{"formula": "In2SbP", "sg": "P-4m2, No. 115", "xc": "PET-OMAD-S (machine-learned potential)", "cell volume [Å³]": 118.9, "number of formula units Z": 1}
{"formula": "InSb", "sg": "Pmmn", "xc": "r²SCAN", "remark": "doubtful", "cell volume (Z = 2) [Å³]": 112.8}